| crystal | space group | method | result |
|---|---|---|---|
| BaSnSb2 | I4/mcm | r2SCAN+rVV10 | absorptive part of the interband relative permittivity at 3 eV 15; absorptive part of the interband relative permittivity at 5 eV 6.9 |
| Y6PtZn5 | Cmmm | r²SCAN | absorptive part of the interband relative permittivity at 0.5 eV 44; absorptive part of the interband relative permittivity at 0.75 eV 32; absorptive part of the interband relative permittivity at 1 eV 27; absorptive part of the interband relative permittivity at 1.25 eV 22; absorptive part of the interband relative permittivity at 1.5 eV 18; absorptive part of the interband relative permittivity at 2 eV 15 |
| CaGa3 | P6_3/mmc, hexagonal | r²SCAN | absorptive part of the interband relative permittivity at 3 eV 12; absorptive part of the interband relative permittivity at 5 eV 6.1 |
| In2Sn2Bi | I4/mmm, tetragonal | r2SCAN+rVV10 | absorptive part of the interband relative permittivity at 0.5 eV 152; absorptive part of the interband relative permittivity at 0.75 eV 86; absorptive part of the interband relative permittivity at 1 eV 79; absorptive part of the interband relative permittivity at 1.25 eV 49; absorptive part of the interband relative permittivity at 1.5 eV 39; absorptive part of the interband relative permittivity at 2 eV 34 |
| SnAsSe4 | C2/m | r2SCAN+rVV10 | absorptive part of the interband relative permittivity at 3 eV 11; absorptive part of the interband relative permittivity at 5 eV 9.7 |
| LaYPd6 | P4/mmm, tetragonal | r²SCAN | absorptive part of the interband relative permittivity at 3 eV 21; absorptive part of the interband relative permittivity at 5 eV 11 |
| antiperovskite Y3InC | - | r²SCAN | absorptive part of the interband relative permittivity at 3 eV 16; absorptive part of the interband relative permittivity at 5 eV 7.2 |
| Ta5Nb4Rh2 | C2/m, monoclinic | r²SCAN | absorptive part of the interband relative permittivity at 0.5 eV 121; absorptive part of the interband relative permittivity at 0.75 eV 85; absorptive part of the interband relative permittivity at 1 eV 66; absorptive part of the interband relative permittivity at 1.25 eV 52; absorptive part of the interband relative permittivity at 1.5 eV 41; absorptive part of the interband relative permittivity at 2 eV 28 |
| Y3Pt4Al2 | C2/m | r²SCAN | absorptive part of the interband relative permittivity at 3 eV 9.0; absorptive part of the interband relative permittivity at 5 eV 7.5 |
| CsC6 | P6_3/mmc, hexagonal | r²SCAN | absorptive part of the interband relative permittivity at 0.5 eV 1.9; absorptive part of the interband relative permittivity at 0.75 eV 1.6; absorptive part of the interband relative permittivity at 1 eV 1.5; absorptive part of the interband relative permittivity at 1.25 eV 1.1; absorptive part of the interband relative permittivity at 1.5 eV 0.60; absorptive part of the interband relative permittivity at 2 eV 0.24 |
| Zr2AsP | P63/mmc | r²SCAN | absorptive part of the interband relative permittivity at 3 eV 11; absorptive part of the interband relative permittivity at 5 eV 9.2 |
| ScPSe | P4/nmm, tetragonal | r²SCAN | absorptive part of the interband relative permittivity at 0.5 eV 35; absorptive part of the interband relative permittivity at 0.75 eV 6.5; absorptive part of the interband relative permittivity at 1 eV 2.7; absorptive part of the interband relative permittivity at 1.25 eV 2.3; absorptive part of the interband relative permittivity at 1.5 eV 11; absorptive part of the interband relative permittivity at 2 eV 10 |
| buckhornite (Pb2BiAuTe2S3) | - | r2SCAN+rVV10 | absorptive part of the interband relative permittivity at 3 eV 27; absorptive part of the interband relative permittivity at 5 eV 8.3 |
| Ce2NbWN6 | P21/c | r²SCAN | absorptive part of the interband relative permittivity at 3 eV 9.6; absorptive part of the interband relative permittivity at 5 eV 8.3 |
| TaCrSi4 | C2/m, monoclinic | r²SCAN | absorptive part of the interband relative permittivity at 3 eV 18; absorptive part of the interband relative permittivity at 5 eV 27 |
| ZrSb | P6_3/mmc, hexagonal | r2SCAN+rVV10 | absorptive part of the interband relative permittivity at 0.5 eV 31; absorptive part of the interband relative permittivity at 0.75 eV 27; absorptive part of the interband relative permittivity at 1 eV 24; absorptive part of the interband relative permittivity at 1.25 eV 20; absorptive part of the interband relative permittivity at 1.5 eV 15; absorptive part of the interband relative permittivity at 2 eV 13 |